Computed values

At the r2SCAN meta-GGA level, lithium scandium diphosphate (P21, #4) shows a bulk modulus B of 58 GPa. At the r2SCAN meta-GGA level, FeNi2Rh3 (Cmmm, #65) shows a formation enthalpy of -0.03 eV/atom. According to r²SCAN+rVV10, C10H14N8O5 (Pmmn, #59) has a formation enthalpy of -0.42 eV/atom. According to r2SCAN meta-GGA, SrCo2B2 (I4/mmm, #139) has an abs. cross section per particle volume (small sphere in water, 400–700 nm) of 17 μm²/μm³ and an abs. cross section per particle volume (small sphere in water, 700–1350 nm) of 8.0 μm²/μm³. At the HSE06 hybrid DFT level, In3GaAlP5 (Cm, #8) shows a mean atomic volume of 23.4 Å³/atom. According to r²SCAN+rVV10, MgGeBr4 (R-3m, #166) has a shortest Mg–Br bond length of 2.69 angstrom and a shortest Ge–Br bond length of 2.80 angstrom. According to r2SCAN meta-GGA, a neutral Al vacancy in CdAl4As4S (R3m) (site 3a at 0 0 0.2, Al-rich) has an E_f (unrelaxed) of 4.65 eV and a change in total magnetic moment of 3 Bohr magnetons. At the HSE06 hybrid DFT level, Ti3NbC2N2 (Pmm2, #25) shows a calculated E_gap of 0.00 eV. According to r²SCAN with HSE06 band edges, a Mg-on-Ga substitution (MgGa) in ZnGaAsS (R3m, #160) (optimal growth conditions for forming the defect) has a defect formation energy ΔH_D,q (q = 0, E_F = E_V) of 1.73 eV and a defect formation energy ΔH_D,q (q = -1, E_F = E_V) of 1.77 eV. At the r2SCAN meta-GGA level, Sr5Nb4O15 (P-3m1, #164) shows a Pugh's ductility index (B/G) of 2.31, a longitudinal wave speed c_L of 6.19 km/s, a transverse speed of sound of 3.24 km/s, a mean sound speed of 3.63 km/s, a Debye temperature T_D of 455 K and a minimum lattice contribution to the thermal conductivity of 1.3 W m-1 K-1. At the r2SCAN meta-GGA level, Pd2Cu8Zn (P-1, #2) shows a Pd 4d partial density of states at the Fermi level per eV per Pd atom of 0.26, a Cu 3d partial density of states at the Fermi level per eV per Cu atom of 0.10 and a Zn 3d partial density of states at the Fermi level per eV per Zn atom of 0.008. According to r²SCAN+rVV10, Fm-3m YSe(100)/F-43m InAs(100) has a shortest interfacial contact distance of 2.83 angstrom and an interface dipole Δ of -1.34 eV. According to HSE06 hybrid DFT, Ru2Co3PtAl6 (P4/mmm, #123) has a magnetization M of 0.25 μB per atom. According to MS-B86bl, a neutral missing O atom (Va_O) (site 1 of 4) in MgV3O4F4 (Pm, #6) (24 atoms/cell) has a cell spin magnetic moment of 12 Bohr magnetons and a largest single-site spin moment (m_max) of 2.165 Bohr magnetons. At the r²SCAN+rVV10 level, P42/nmc HfO2(001) on Fm-3m SrTe(100) shows a work per unit area to separate the interface into two free surfaces of 0.58 J/m², a shortest interfacial contact distance of 2.52 angstrom and an interface dipole Δ of 0.62 eV. According to r2SCAN meta-GGA, ScCo4Ga8 (I4/mmm) has a worst-axis resistivity scaling figure of merit ρ_0 × λ of 19.0 ×10⁻¹⁶ Ω m².